Simulation summary

Cu2ZnSiSeS3 (space group Cm) by HSE06 → electronic permittivity 6.32, refractive index 2.51, birefringence 0.071, reflectance below the gap 0.186, electronic polarisability 22.8 Å³ per formula unit
BaMo2O2(P2O7)2 (space group P2_1/c) by r²SCAN+U and HSE06 → electronic permittivity 3.07, ionic permittivity 5.44, refractive index 1.75, birefringence 0.041, reflectance below the gap 0.075, electronic polarisability 29.8 Å³ per formula unit
GdRuO4 (space group C2/c) by HSE06 → electronic permittivity 5.87, refractive index 2.42, birefringence 0.419, reflectance below the gap 0.173, electronic polarisability 10.9 Å³ per formula unit
LuAl3C3 (space group P6_3/mmc) by HSE06 → electronic permittivity 9.02, refractive index 3.00, birefringence 0.150, reflectance below the gap 0.251, electronic polarisability 14.7 Å³ per formula unit
In2(CN2)3 (space group R-3c) by r2SCAN → electronic permittivity 3.82, ionic permittivity 5.11, refractive index 1.95, birefringence 0.583, reflectance below the gap 0.104, electronic polarisability 17.9 Å³ per formula unit
SrO3 (space group Aea2) by HSE06 → electronic permittivity 2.70, refractive index 1.64, birefringence 0.072, reflectance below the gap 0.059, electronic polarisability 4.92 Å³ per formula unit
RhAsO4 (space group I41md) by r2SCAN → electronic permittivity 7.46, ionic permittivity 17.4, refractive index 2.73, birefringence 0.317, reflectance below the gap 0.215, electronic polarisability 9.77 Å³ per formula unit
Sn(SO4)2·2H2O (space group P2_1/c) by HSE06 → electronic permittivity 2.55, refractive index 1.60, birefringence 0.042, reflectance below the gap 0.053, electronic polarisability 14.5 Å³ per formula unit
lithium chloride (LiCl) (space group P6_3mc) by r2SCAN → electronic permittivity 2.39, ionic permittivity 2.06, refractive index 1.55, birefringence 0.008, reflectance below the gap 0.046, electronic polarisability 3.09 Å³ per formula unit; vs measured: LiCl (Fm-3m): electronic permittivity = 2.76 (square of refractive index, labelled sodium D line); LiCl (NaCl type, Fm-3m): refractive index = 1.662 (at 589 nm, 291 K)
bismuth sulphate (Bi2(SO4)3) (space group C2/c) by r2SCAN (remark: has imaginary modes) → electronic permittivity 2.80, refractive index 1.67, birefringence 0.035, reflectance below the gap 0.063, electronic polarisability 26.2 Å³ per formula unit, highest polar longitudinal frequency 1225 cm-1
alpha-lanthanum scandium borate by HSE06 → electronic permittivity 3.30, refractive index 1.82, birefringence 0.083, reflectance below the gap 0.084, electronic polarisability 23.0 Å³ per formula unit; vs measured: LaSc3(BO3)4 (phase not stated): refractive index = 1.828 (single crystal, at 1000 nm, along z)
Ca2CuRh3O8 (space group Cm) by HSE06 → electronic permittivity 7.47, refractive index 2.73, birefringence 1.374, reflectance below the gap 0.216, electronic polarisability 28.9 Å³ per formula unit
C7H6N4Zn (space group C2/c) by HSE06 → electronic permittivity 2.48, refractive index 1.57, birefringence 0.141, reflectance below the gap 0.050, electronic polarisability 16.6 Å³ per formula unit
Ba2BiVO6 (space group Cmc21) by HSE06 → electronic permittivity 3.46, refractive index 1.86, birefringence 0.162, reflectance below the gap 0.090, electronic polarisability 20.3 Å³ per formula unit
NbSe2Cl2 (space group P-1) by r²SCAN and r²SCAN+rVV10 → electronic permittivity 5.67, ionic permittivity 1.35, refractive index 2.38, birefringence 0.391, reflectance below the gap 0.167, electronic polarisability 17.3 Å³ per formula unit
Ni(O2)2F2 (space group Pca2_1) by HSE06 → electronic permittivity 2.46, refractive index 1.57, birefringence 0.183, reflectance below the gap 0.049, electronic polarisability 6.99 Å³ per formula unit
ZrTe3O8 (space group Ia-3) by r2SCAN (remark: has imaginary modes) → electronic permittivity 4.35, refractive index 2.09, birefringence 0.000, reflectance below the gap 0.124, electronic polarisability 23.3 Å³ per formula unit, highest polar longitudinal frequency 816 cm-1
BaLa2MnS5 (space group I4/mcm) by r²SCAN and HSE06 → electronic permittivity 6.08, ionic permittivity 15.4, refractive index 2.47, birefringence 0.008, reflectance below the gap 0.179, electronic polarisability 33.4 Å³ per formula unit
calcium hexaborate (CaB6O10) (space group P2_1/c) by r2SCAN → electronic permittivity 2.56, ionic permittivity 2.95, refractive index 1.60, birefringence 0.046, reflectance below the gap 0.053, electronic polarisability 14.2 Å³ per formula unit
AgSO4·H2O (space group P-1) by HSE06 → electronic permittivity 3.49, refractive index 1.87, birefringence 0.315, reflectance below the gap 0.092, electronic polarisability 10.9 Å³ per formula unit